Task: estimate the r2SCAN+U result for MnTeO4 (No. 65).
Answer: net magnetic moment 0.00 μB per formula unit

Task: estimate the r2SCAN result for GaMo3O6 (No. 148).
Answer: net magnetic moment 0.00 μB per formula unit

Q: What does r2SCAN give for Zn3MoN4 (Pmn21)?
A: The net magnetic moment is 0.00 μB per formula unit.

Q: What does r2SCAN+rVV10 give for TlSbO3 (P-31c)?
A: The net magnetic moment is 0.00 μB per formula unit.

Task: estimate the r2SCAN result for CsLi3Zn2Se4 (No. 119).
Answer: net magnetic moment 0.00 μB per formula unit

Task: estimate the r2SCAN result for Cu2Fe3Al3 (No. 71) (remark: doubtful: it relaxed to a cell whose proportions differ from the given one's by over 8%; another spin order may be lower).
Answer: net magnetic moment 2.33 μB per formula unit

Q: What does SCAN give for LiNbO3-type GaFeO3 (No. 161) (remark: not the ground state)?
A: The net magnetic moment is 5.0 μB per formula unit.

Task: estimate the r2SCAN result for Sr2CoSe4 (No. 14) (remark: the magnetic order is undecided).
Answer: net magnetic moment 1.00 μB per formula unit